Simulation summary

## orthorhombic B4CaS7 (Pmn21)
r2SCAN shifted to the HSE06 gap results
long-wavelength refractive index: 2.44
electronic part of the relative permittivity (ε_el): 5.96
real refractive index (589 nm): 2.53
birefringence Δn at long wavelengths: 0.037
birefringence at 589 nm: 0.043
Abbe no.: 22

## CoPt(NH3)4(C2O4)2·4H2O (I222)
r2SCAN+U+rVV10 shifted to the HSE06 gap results
long-wavelength refractive index: 1.61
electronic part of the relative permittivity (ε_el): 2.59
real refractive index (589 nm): 1.63
birefringence Δn at long wavelengths: 0.179
birefringence at 589 nm: 0.193
Abbe no.: 44

## triclinic As4CoH10O16 (P-1)
r2SCAN+U+rVV10 shifted to the HSE06 gap results
long-wavelength refractive index: 1.66
electronic part of the relative permittivity (ε_el): 2.76
real refractive index (589 nm): 1.68
birefringence Δn at long wavelengths: 0.072
birefringence at 589 nm: 0.074
Abbe no.: 51

## rhombohedral potassium tin trichloride (KSnCl3) (R3c)
r2SCAN+rVV10 shifted to the HSE06 gap results
long-wavelength refractive index: 1.88
electronic part of the relative permittivity (ε_el): 3.52
real refractive index (589 nm): 1.95
birefringence Δn at long wavelengths: 0.047
birefringence at 589 nm: 0.056
Abbe no.: 17

## monoclinic ClK4NpO10S2 (P2/c)
r2SCAN shifted to the HSE06 gap results
long-wavelength refractive index: 1.56
electronic part of the relative permittivity (ε_el): 2.43
real refractive index (589 nm): 1.57
birefringence Δn at long wavelengths: 0.092
birefringence at 589 nm: 0.095
Abbe no.: 74

## cubic Br6Fr2Po (Fm-3m)
r2SCAN shifted to the HSE06 gap + spin-orbit coupling results
long-wavelength refractive index: 2.17
electronic part of the relative permittivity (ε_el): 4.73
real refractive index (589 nm): 2.45
absorption threshold for vertical transitions at α = 1 μm⁻¹: 2.58 eV
theoretical E_onset − E_g: 0.16 eV
absorption threshold for vertical transitions at α = 10 μm⁻¹: 2.68 eV

## monoclinic CsGeH (P21/m)
r2SCAN+rVV10 shifted to the HSE06 gap results
long-wavelength refractive index: 2.64
electronic part of the relative permittivity (ε_el): 6.99
real refractive index (589 nm): 3.11
birefringence Δn at long wavelengths: 0.821
birefringence at 589 nm: 1.638
absorption threshold for vertical transitions at α = 1 μm⁻¹: 1.45 eV

## Co3O2F4 (P21)
r2SCAN+U shifted to the HSE06 gap results
long-wavelength refractive index: 2.12
electronic part of the relative permittivity (ε_el): 4.49

## triclinic C2H9CoNO7P2 (P-1)
r2SCAN+U+rVV10 shifted to the HSE06 gap results
long-wavelength refractive index: 1.64
electronic part of the relative permittivity (ε_el): 2.69
real refractive index (589 nm): 1.65
birefringence Δn at long wavelengths: 0.030
birefringence at 589 nm: 0.031
Abbe no.: 66

## triclinic C18H12BrNO3 (P1)
r2SCAN+rVV10 shifted to the HSE06 gap results
long-wavelength refractive index: 1.80
electronic part of the relative permittivity (ε_el): 3.25
real refractive index (589 nm): 1.86
birefringence Δn at long wavelengths: 0.222
birefringence at 589 nm: 0.253
Abbe no.: 18

## rhombohedral Mg3Ni3MnO8 (magnesium nickel manganese oxide) (R-3m)
r2SCAN+U shifted to the HSE06 gap results
long-wavelength refractive index: 2.00
electronic part of the relative permittivity (ε_el): 3.98
real refractive index (589 nm): 2.05
birefringence Δn at long wavelengths: 0.028
birefringence at 589 nm: 0.030
Abbe no.: 25

## monoclinic C20H17N3 (P21)
r2SCAN+rVV10 shifted to the HSE06 gap results
long-wavelength refractive index: 1.98
electronic part of the relative permittivity (ε_el): 3.93
real refractive index (589 nm): 2.33
birefringence Δn at long wavelengths: 0.583
birefringence at 589 nm: 1.273
absorption threshold for vertical transitions at α = 1 μm⁻¹: 2.28 eV

## monoclinic Ag6CuF8 (silver copper fluoride) (C2/m)
r2SCAN shifted to the HSE06 gap results
long-wavelength refractive index: 1.83
electronic part of the relative permittivity (ε_el): 3.34
real refractive index (589 nm): 1.89
birefringence Δn at long wavelengths: 0.043
birefringence at 589 nm: 0.040
absorption threshold for vertical transitions at α = 1 μm⁻¹: 2.91 eV

## CeTcH4 (Ama2)
r2SCAN shifted to the HSE06 gap results
long-wavelength refractive index: 2.98
electronic part of the relative permittivity (ε_el): 8.87
real refractive index (589 nm): 3.74
birefringence Δn at long wavelengths: 0.132
birefringence at 589 nm: 0.609
absorption threshold for vertical transitions at α = 1 μm⁻¹: 2.11 eV

## monoclinic C12H14Cl2I4N2Pb (P21/c)
r2SCAN+rVV10 shifted to the HSE06 gap results
long-wavelength refractive index: 1.99
electronic part of the relative permittivity (ε_el): 3.98
real refractive index (589 nm): 2.10
birefringence Δn at long wavelengths: 0.187
birefringence at 589 nm: 0.197
Abbe no.: 11

## trigonal KNaFe2Br8 (potassium sodium iron bromide) (P-3)
r2SCAN+U+rVV10 shifted to the HSE06 gap results
long-wavelength refractive index: 1.88
electronic part of the relative permittivity (ε_el): 3.52
real refractive index (589 nm): 1.98
birefringence Δn at long wavelengths: 0.010
birefringence at 589 nm: 0.010
Abbe no.: 8.9

## monoclinic F3FeNa2O4S (P21/m)
r2SCAN+U shifted to the HSE06 gap results
long-wavelength refractive index: 1.58
electronic part of the relative permittivity (ε_el): 2.49
real refractive index (589 nm): 1.60
birefringence Δn at long wavelengths: 0.057
birefringence at 589 nm: 0.077
Abbe no.: 29

## monoclinic AgTaS3 (silver tantalum sulfide) (P21/m)
r2SCAN+rVV10 shifted to the HSE06 gap results
long-wavelength refractive index: 3.55
electronic part of the relative permittivity (ε_el): 12.6
real refractive index (589 nm): 3.38
birefringence Δn at long wavelengths: 0.575
birefringence at 589 nm: 0.210
absorption threshold for vertical transitions at α = 1 μm⁻¹: 0.82 eV

## monoclinic scandium sesquitelluride (Sc2Te3) (P21/m)
r2SCAN+rVV10 shifted to the HSE06 gap results
long-wavelength refractive index: 3.26
electronic part of the relative permittivity (ε_el): 10.6
real refractive index (589 nm): 3.79
birefringence Δn at long wavelengths: 0.196
birefringence at 589 nm: 0.149
absorption threshold for vertical transitions at α = 1 μm⁻¹: 1.35 eV

## rhombohedral Cs3CePm3S8 (cesium cerium promethium sulfide) (R-3m)
r2SCAN+rVV10 shifted to the HSE06 gap results
long-wavelength refractive index: 2.15
electronic part of the relative permittivity (ε_el): 4.61
real refractive index (589 nm): 2.28
birefringence Δn at long wavelengths: 0.145
birefringence at 589 nm: 0.217
absorption threshold for vertical transitions at α = 1 μm⁻¹: 2.65 eV

## orthorhombic BiLa3O4Se3 (Amm2)
r2SCAN shifted to the HSE06 gap results
long-wavelength refractive index: 2.71
electronic part of the relative permittivity (ε_el): 7.37
real refractive index (589 nm): 3.20
birefringence Δn at long wavelengths: 0.866
birefringence at 589 nm: 1.736
absorption threshold for vertical transitions at α = 1 μm⁻¹: 2.39 eV

## monoclinic Rb2TlBi intermetallic (P21/m)
r2SCAN shifted to the HSE06 gap + spin-orbit coupling results
long-wavelength refractive index: 4.11
electronic part of the relative permittivity (ε_el): 16.9
real refractive index (589 nm): 2.51
birefringence Δn at long wavelengths: 2.584
birefringence at 589 nm: 1.102
absorption threshold for vertical transitions at α = 1 μm⁻¹: 0.32 eV

## monoclinic Sr2ErPaBi4 intermetallic (P2/m)
r2SCAN+rVV10 shifted to the HSE06 gap results
long-wavelength refractive index: 4.14
electronic part of the relative permittivity (ε_el): 17.1
real refractive index (589 nm): 3.55
birefringence Δn at long wavelengths: 0.475
birefringence at 589 nm: 0.674
absorption threshold for vertical transitions at α = 1 μm⁻¹: 0.53 eV

## C16H18S2 (P-1)
r2SCAN+rVV10 shifted to the HSE06 gap results
long-wavelength refractive index: 1.82
electronic part of the relative permittivity (ε_el): 3.32
real refractive index (589 nm): 1.87
birefringence Δn at long wavelengths: 0.338
birefringence at 589 nm: 0.387
Abbe no.: 23